DFT results

When SZn (phase not stated) is measured, the defect level below the conduction band is 180 meV (for Al, donor). HSE06 hybrid DFT gives a substitutional aluminum impurity at the zinc site (Al_Zn) in SZn (P3m1, #156) (on the 1b lattice site, (x, y, z) = (1/3, 2/3, 0.38)) a (1+/0) CTL below the CBM of 0.04 eV. r2SCAN with HSE06 band edges gives N on S's site in AcSF (P4/nmm) (remark: further charges may be stable) a (3+/2+) CTL below the CBM of 2.80 eV, a (2+/0) CTL above the VBM of 1.46 eV, a (2+/0) CTL below the CBM of 1.46 eV, a (0/1-) CTL above the VBM of 1.60 eV and a (0/1-) CTL below the CBM of 1.32 eV. r2SCAN with HSE06 band edges gives a substitutional iron impurity at the magnesium site (Fe_Mg) in BaF4Mg (Cmc21, #36) a (3+/2+) CTL below the CBM of 8.84 eV, a (2+/1+) CTL below the CBM of 8.15 eV, a (1+/0) CTL above the VBM of 4.94 eV and a (1+/0) CTL below the CBM of 4.37 eV. r2SCAN with HSE06 band edges predicts that a substitutional nitrogen impurity at the sulfur site (N_S) in MgS (R3m, #160) (at (0, 0, 0.08), Wyckoff 3a) has a (3+/2+) CTL below the CBM of 4.24 eV, a (0/1-) CTL above the VBM of 1.37 eV and a (0/1-) CTL below the CBM of 3.16 eV. r2SCAN with HSE06 band edges predicts that a nitrogen-on-oxygen antisite (N_O) in N2O3Ti3 (Cmcm, #63) (on the 4c site with fractional coordinates (0, 0.75, 0.25)) has a (3+/1-) CTL below the CBM of 2.37 eV. r2SCAN with HSE06 band edges gives a substitutional chlorine impurity at the oxygen site (Cl_O) in O6PbTi2 (C2/m, #12) (on the 4i (0.35, 0, 0.89) site) (remark: further charges may be stable) a (1+/0) CTL below the CBM of 0.01 eV. HSE06 hybrid DFT gives Ca on Sb's site in Ca2Sb2O7 (Imma) (site 4d at 0.25 0.25 0.75) (remark: further charges may be stable) a (1-/2-) CTL below the CBM of 2.44 eV, a (2-/3-) CTL above the VBM of 1.46 eV and a (2-/3-) CTL below the CBM of 2.32 eV. r2SCAN with HSE06 band edges predicts that a substitutional cobalt impurity at the cadmium site (Co_Cd) in Ca9CdO10 (C2/m, #12) (remark: further charges may be stable) has a (2+/1+) CTL below the CBM of 4.23 eV, a (1+/0) CTL above the VBM of 1.57 eV, a (1+/0) CTL below the CBM of 3.52 eV, a (0/1-) CTL above the VBM of 3.67 eV and a (0/1-) CTL below the CBM of 1.42 eV.